- Ag₃V (I4/mmm): MACE-MPA-0 (machine-learned potential) (remark: not the ground state) stiffness matrix element C44 48.70 GPa, Hill-averaged Poisson ratio 0.334, longitudinal sound velocity v_l (polycrystalline) 3.808 km/s, speed of sound (shear waves, polycrystal) 1.903 km/s, elastic Debye temperature θ_D 244.8 K
- MoTiS₄ (Cm), 2D sheet, 1-layer: BEEF-vdW energy of cleavage 0.25 J/m2
- SrPdH4 (Immm), +4.5% shear strain between [001] and [100]: DFT (PBEsol) static dielectric constant κ 12.5
- NbBa₂O₄ (I4/mmm): DFT (r2SCAN) compression modulus 122 GPa
- orthorhombic GeS (Pnma): r2SCAN-L (remark: doubtful: it includes the strain energy of another functional's geometry) E_f -0.30 eV per atom [experimental value: formation enthalpy -69 kJ/mol (orthorhombic)]
- CdSiAs₁.₂₅P₀.₇₅ (I-42d), random-alloy phase: DFT (r2SCAN) mean Cd–As NN distance 2.64 Å, mean Cd–P NN distance 2.58 Å, mean Si–As NN distance 2.36 Å, mean Si–P NN distance 2.27 Å
- GaRu₄Ti₃ (R-3m): DFT (r2SCAN) bare Drude plasma energy 3.75 eV, lowest principal unscreened plasma frequency 3.70 eV, lowest bulk plasmon energy 14.30 eV, percentage of solar radiation absorbed by an opaque slab 45 %, luminous transmittance of a 10 nm thick film 10 %, hyperbolic bandwidth 0.00 eV
- O1-TiLiS₂, (10-11) slab: r2SCAN+rVV10 work function Φ 3.71 eV
- Au5InGe (P4/mmm): DFT (r2SCAN) Ge 4s electron count per atom (filled states) 1.6, centroid of the occupied Ge 4s PDOS (E_F = 0) -9.11 eV, Ge 4p electron count per atom (filled states) 3.1, centroid of the occupied Ge 4p PDOS (E_F = 0) -4.48 eV
- theta-CuGa2 (P4/mmm), (101) surface, ending in Ga over Cu: DFT (r2SCAN) isotropic part of the surface stress tensor (positive for tension) 0.2 N/m
- tungsten diselenide (0001) with a lithium arsenide (10-10) overlayer, fit 2: r2SCAN+rVV10 work of interfacial separation 0.297 J/m2, shortest nearest-neighbor distance across the interface 2.62 Å, interfacial dipole energy -0.828 eV
- Al₄Pd₃Mn (P4/mmm): DFT (r2SCAN) mean atomic volume 14.2 Å^3/atom